First-principles data

Crystal, Symmetry, System, Method, Remark, Result
ZnGa₂SnN₄, Cmc2₁, nitrogen vacancy, a hydrogen-like model (on r²SCAN's band mass), a hydrogen-like estimate, donor ionisation energy EC − ED calculated with DD-RSH-CAM 0.02 eV
Ag₃AsS₄, Pmn2₁, oxygen interstitial defect, the study of a defect in DD-RSH-CAM (in r²SCAN's lattice), -, donor ionisation energy EC − ED calculated with DD-RSH-CAM 2.02 eV; defect acceptor level above the VBM (DD-RSH-CAM) 2.19 eV; depth of the deepest CTL from the closest band edge (DD-RSH-CAM functional) 0.21 eV
As2Te2S, R-3m, interstitial Cl, the study of a defect in DD-RSH-CAM (with r²SCAN+rVV10's lattice and size correction), -, donor ionisation energy EC − ED calculated with DD-RSH-CAM 0.20 eV; defect acceptor level above the VBM (DD-RSH-CAM) 0.65 eV; depth of the deepest CTL from the closest band edge (DD-RSH-CAM functional) 0.20 eV
Al3AsS3, C2221, Ge on As's site, the study of a defect in DD-RSH-CAM (with r²SCAN+rVV10's lattice and size correction), -, donor ionisation energy EC − ED calculated with DD-RSH-CAM 2.09 eV; defect acceptor level above the VBM (DD-RSH-CAM) 1.38 eV; depth of the deepest CTL from the closest band edge (DD-RSH-CAM functional) 1.38 eV
monoclinic Ga₂O₃, -, copper interstitial defect, a hydrogen-like model (on r²SCAN's band mass), a hydrogen-like estimate, donor ionisation energy EC − ED calculated with DD-RSH-CAM 0.03 eV
alpha-P₄S₃, -, sulfur interstitial, the study of a defect in DD-RSH-CAM (with r²SCAN+rVV10's lattice and size correction), -, donor ionisation energy EC − ED calculated with DD-RSH-CAM 3.32 eV; defect acceptor level above the VBM (DD-RSH-CAM) 3.87 eV; depth of the deepest CTL from the closest band edge (DD-RSH-CAM functional) 0.87 eV
Ba₃Sr₉Bi₄I₄Br₈, P4/mmm, hydrogen interstitial defect, the study of a defect in DD-RSH-CAM (with r²SCAN's lattice and size correction), -, donor ionisation energy EC − ED calculated with DD-RSH-CAM 1.45 eV; defect acceptor level above the VBM (DD-RSH-CAM) 0.64 eV; depth of the deepest CTL from the closest band edge (DD-RSH-CAM functional) 0.64 eV; DD-RSH-CAM defect formation energy of the +1 hydrogen interstitial at the valence band edge (relative to gaseous H₂) 0.94 eV
Zn4SeS3, R3m, interstitial S, the study of a defect in DD-RSH-CAM (with r²SCAN's lattice and size correction), -, donor ionisation energy EC − ED calculated with DD-RSH-CAM 2.70 eV; defect acceptor level above the VBM (DD-RSH-CAM) 3.12 eV; depth of the deepest CTL from the closest band edge (DD-RSH-CAM functional) 0.58 eV
Cu₄TiS₄, I4̄2m, phosphorus incorporated on the sulfur sublattice, the study of a defect in DD-RSH-CAM (with r²SCAN's lattice and size correction), -, donor ionisation energy EC − ED calculated with DD-RSH-CAM 2.43 eV; defect acceptor level above the VBM (DD-RSH-CAM) 0.90 eV; depth of the deepest CTL from the closest band edge (DD-RSH-CAM functional) 0.90 eV